First-principles data

triclinic C16H10S2 in P-1 was studied in r2SCAN+rVV10, where its Bader partial charge averaged over C sites equals -0.07 e and its Bader partial charge averaged over S sites equals 0.07 e. A vacancy–Ti defect pair (V_Mo–Ti_Mo) in 2H-molybdenum disulphide was studied in HSE06, where its trap level E_t − E_v (−1/0) equals 0.01 eV and its trap depth E_c − E_t (−1/0) equals 1.42 eV. Within r2SCAN, tetragonal Mg1 Pt2 Y1 in P4/mmm is found to have an average QTAIM atomic volume of Y of 13.3 Å^3, an average QTAIM atomic volume of Mg of 5.8 Å^3 and an average QTAIM atomic volume of Pt of 27.7 Å^3. Ca(VO)2(PO4)2 in Fdd2 was studied in r2SCAN + spin-orbit coupling, where its spin-only saturation magnetization μ₀M_s equals 0.14 T.